Calculations on electrons in the conduction band of Li3AuO3 [P4_2/mnm] with HSE06 + spin-orbit coupling yield a highest power factor over relaxation time (300 K) of 12 ×10¹⁰ W/(m K² s), a highest power factor over relaxation time (600 K) of 20 ×10¹⁰ W/(m K² s) and a highest power factor over relaxation time (900 K) of 22 ×10¹⁰ W/(m K² s). With r²SCAN + spin-orbit coupling, we obtain for electrons in the conduction band of β-HgS [F-43m] (remark: The undoped crystal's own electrons and holes change the coefficient by 10 μV/K or more up to 10¹⁸ per cm³ at 300 K, up to 10¹⁹ at 600 K and up to 10¹⁹ at 900 K, and the second set's often at heavier doping and lower temperature too. Those values hang on the gap, and on giving electrons and holes the same relaxation time. r2SCAN usually makes a gap too narrow. HSE06 gives these bands a gap of 0.37 eV) a highest power factor over relaxation time (300 K) of 0.78 ×10¹⁰ W/(m K² s), a highest power factor over relaxation time (600 K) of 2.2 ×10¹⁰ W/(m K² s) and a highest power factor over relaxation time (900 K) of 4.7 ×10¹⁰ W/(m K² s). With r²SCAN + spin-orbit coupling, we obtain for electrons in the conduction band of Mg4Te3Se [P-4m2] a highest power factor over relaxation time (with a coefficient of at least 100 microvolt per K, 600 K) of 5.7 ×10¹⁰ W/(m K² s) and a highest power factor over relaxation time (with a coefficient of at least 100 microvolt per K, 900 K) of 17 ×10¹⁰ W/(m K² s). With HSE06 + spin-orbit coupling, we obtain for electrons in the conduction band of Cs2S2O8 [P2_1/c] (remark: The electrons are so heavy that they may hop rather than move in bands, which the calculation assumes) a highest power factor over relaxation time (300 K) of 3.4 ×10¹⁰ W/(m K² s), a highest power factor over relaxation time (600 K) of 2.1 ×10¹⁰ W/(m K² s) and a highest power factor over relaxation time (900 K) of 1.5 ×10¹⁰ W/(m K² s). With HSE06 + spin-orbit coupling, we obtain for p-type carriers in C3H8CaNO7P [P2_1] (remark: The holes are so heavy that they may hop rather than move in bands, which the calculation assumes) a highest power factor over relaxation time (300 K) of 6.7 ×10¹⁰ W/(m K² s), a highest power factor over relaxation time (600 K) of 5.8 ×10¹⁰ W/(m K² s) and a highest power factor over relaxation time (900 K) of 5.2 ×10¹⁰ W/(m K² s). With HSE06 + spin-orbit coupling, we obtain for electrons in the conduction band of Ba2MgS3 [Pnma] a highest power factor over relaxation time (300 K) of 3.0 ×10¹⁰ W/(m K² s), a highest power factor over relaxation time (600 K) of 8.0 ×10¹⁰ W/(m K² s) and a highest power factor over relaxation time (900 K) of 14 ×10¹⁰ W/(m K² s). With r²SCAN + spin-orbit coupling, we obtain for electrons in the conduction band of Rh2Se3 [Pbcn] (remark: The undoped crystal's own electrons and holes change the coefficient by 10 μV/K or more up to 10²⁰ per cm³ at 300 K, up to 10²¹ at 600 K and up to 10²¹ at 900 K, and the second set's often at heavier doping and lower temperature too. Those values hang on the overlap, and on giving electrons and holes the same relaxation time. r2SCAN can close a real gap. HSE06 gives these bands a gap of 0.20 eV) a highest power factor over relaxation time (300 K) of 6.0 ×10¹⁰ W/(m K² s), a highest power factor over relaxation time (600 K) of 20 ×10¹⁰ W/(m K² s) and a highest power factor over relaxation time (900 K) of 28 ×10¹⁰ W/(m K² s). Calculations on electrons in the conduction band of CuAlHfS4 [Imma] with HSE06 + spin-orbit coupling yield a highest power factor over relaxation time (300 K) of 3.2 ×10¹⁰ W/(m K² s), a highest power factor over relaxation time (600 K) of 10 ×10¹⁰ W/(m K² s) and a highest power factor over relaxation time (900 K) of 20 ×10¹⁰ W/(m K² s). With HSE06 + spin-orbit coupling, we obtain for p-type carriers in Sr5P4 [Cmce] a highest power factor over relaxation time (300 K) of 7.2 ×10¹⁰ W/(m K² s), a highest power factor over relaxation time (600 K) of 13 ×10¹⁰ W/(m K² s) and a highest power factor over relaxation time (900 K) of 17 ×10¹⁰ W/(m K² s). Calculations on electrons in β-RuP4 [P-1] with r²SCAN + spin-orbit coupling (remark: The undoped crystal's own electrons and holes change the coefficient by 10 μV/K or more up to 10¹⁸ per cm³ at 900 K, and the second set's often at heavier doping and lower temperature too. Those values hang on the gap, and on giving electrons and holes the same relaxation time. r2SCAN usually makes a gap too narrow. HSE06 gives these bands a gap of 1.92 eV) yield a highest power factor over relaxation time (300 K) of 14 ×10¹⁰ W/(m K² s), a highest power factor over relaxation time (600 K) of 34 ×10¹⁰ W/(m K² s) and a highest power factor over relaxation time (900 K) of 49 ×10¹⁰ W/(m K² s). With r²SCAN + spin-orbit coupling, we obtain for electrons in the conduction band of CaTiGeO5 [C2/c] a highest power factor over relaxation time (with a coefficient of at least 100 microvolt per K, 300 K) of 5.5 ×10¹⁰ W/(m K² s). Calculations on p-type carriers in Sr3Ga2O6 [I4/mmm] with r²SCAN + spin-orbit coupling yield a highest power factor over relaxation time (300 K) of 6.0 ×10¹⁰ W/(m K² s), a highest power factor over relaxation time (600 K) of 19 ×10¹⁰ W/(m K² s) and a highest power factor over relaxation time (900 K) of 36 ×10¹⁰ W/(m K² s). With r²SCAN + spin-orbit coupling, we obtain for p-type carriers in SiSe2 [I4/mcm] a highest power factor over relaxation time (300 K) of 5.2 ×10¹⁰ W/(m K² s), a highest power factor over relaxation time (600 K) of 16 ×10¹⁰ W/(m K² s) and a highest power factor over relaxation time (900 K) of 27 ×10¹⁰ W/(m K² s). With HSE06 + spin-orbit coupling, we obtain for electrons in the conduction band of BaAu2SnS4 [I222] a highest power factor over relaxation time (300 K) of 3.8 ×10¹⁰ W/(m K² s), a highest power factor over relaxation time (600 K) of 7.7 ×10¹⁰ W/(m K² s) and a highest power factor over relaxation time (900 K) of 12 ×10¹⁰ W/(m K² s). Calculations on electrons in quartz-type BPO4 [P3121] with r²SCAN + spin-orbit coupling yield a highest power factor over relaxation time (300 K) of 3.1 ×10¹⁰ W/(m K² s), a highest power factor over relaxation time (600 K) of 8.5 ×10¹⁰ W/(m K² s) and a highest power factor over relaxation time (900 K) of 15 ×10¹⁰ W/(m K² s). Calculations on p-type carriers in orthorhombic Ca2Ge with r²SCAN + spin-orbit coupling (remark: The undoped crystal's own electrons and holes change the coefficient by 10 μV/K or more up to 10¹⁸ per cm³ at 600 K and up to 10¹⁹ at 900 K, and the second set's often at heavier doping and lower temperature too. Those values, of which some even have their sign reversed, hang on the gap, and on giving electrons and holes the same relaxation time. r2SCAN usually makes a gap too narrow. HSE06 gives these bands a gap of 0.74 eV) yield a highest power factor over relaxation time (300 K) of 5.4 ×10¹⁰ W/(m K² s), a highest power factor over relaxation time (600 K) of 12 ×10¹⁰ W/(m K² s) and a highest power factor over relaxation time (900 K) of 17 ×10¹⁰ W/(m K² s). With r²SCAN + spin-orbit coupling, we obtain for electrons in Ga2Al4O9 [P-3c1] a highest power factor over relaxation time (300 K) of 2.5 ×10¹⁰ W/(m K² s) and a highest power factor over relaxation time (900 K) of 13 ×10¹⁰ W/(m K² s). With HSE06 + spin-orbit coupling, we obtain for p-type carriers in half-Heusler TiNiSn a highest power factor over relaxation time (300 K) of 22 ×10¹⁰ W/(m K² s), a highest power factor over relaxation time (600 K) of 52 ×10¹⁰ W/(m K² s) and a highest power factor over relaxation time (900 K) of 84 ×10¹⁰ W/(m K² s). Calculations on electrons in the conduction band of Ag6SiO4(SO4) [I4_1/amd] with r²SCAN + spin-orbit coupling (remark: The undoped crystal's own electrons and holes change the coefficient by 10 μV/K or more up to 10¹⁹ per cm³ at 300 K, up to 10²⁰ at 600 K and up to 10²⁰ at 900 K, and the second set's often at heavier doping and lower temperature too. Those values hang on the gap, and on giving electrons and holes the same relaxation time. r2SCAN usually makes a gap too narrow. HSE06 gives these bands a gap of 0.90 eV) yield a highest power factor over relaxation time (300 K) of 3.4 ×10¹⁰ W/(m K² s), a highest power factor over relaxation time (600 K) of 8.9 ×10¹⁰ W/(m K² s) and a highest power factor over relaxation time (900 K) of 16 ×10¹⁰ W/(m K² s). With HSE06 + spin-orbit coupling, we obtain for p-type carriers in CaPtP [Pmc2_1] a highest power factor over relaxation time (300 K) of 2.1 ×10¹⁰ W/(m K² s), a highest power factor over relaxation time (600 K) of 5.5 ×10¹⁰ W/(m K² s) and a highest power factor over relaxation time (900 K) of 9.5 ×10¹⁰ W/(m K² s). With HSE06 + spin-orbit coupling, we obtain for electrons in the conduction band of SrCdGe [Pnma] a highest power factor over relaxation time (300 K) of 13 ×10¹⁰ W/(m K² s), a highest power factor over relaxation time (600 K) of 35 ×10¹⁰ W/(m K² s) and a highest power factor over relaxation time (900 K) of 56 ×10¹⁰ W/(m K² s). With HSE06 + spin-orbit coupling, we obtain for p-type carriers in InSiTe3 [P-31m] a highest power factor over relaxation time (300 K) of 15 ×10¹⁰ W/(m K² s), a highest power factor over relaxation time (600 K) of 36 ×10¹⁰ W/(m K² s) and a highest power factor over relaxation time (900 K) of 51 ×10¹⁰ W/(m K² s). Calculations on p-type carriers in AgMgGaTe3 [Cm] with HSE06 + spin-orbit coupling yield a highest power factor over relaxation time (300 K) of 9.7 ×10¹⁰ W/(m K² s), a highest power factor over relaxation time (600 K) of 21 ×10¹⁰ W/(m K² s) and a highest power factor over relaxation time (900 K) of 30 ×10¹⁰ W/(m K² s). With r²SCAN + spin-orbit coupling, we obtain for holes in Pd2As [Cmc21] (remark: The undoped crystal's own electrons and holes change the coefficient by 10 μV/K or more up to 10²¹ per cm³ at 300 K, up to 10²¹ at 600 K and up to 10²¹ at 900 K, and the second set's often at heavier doping and lower temperature too. Those values, of which some even have their sign reversed, hang on the overlap, and on giving electrons and holes the same relaxation time. r2SCAN can close a real gap. HSE06 gives these bands no gap) a highest power factor over relaxation time (600 K) of 0.097 ×10¹⁰ W/(m K² s) and a highest power factor over relaxation time (900 K) of 0.70 ×10¹⁰ W/(m K² s).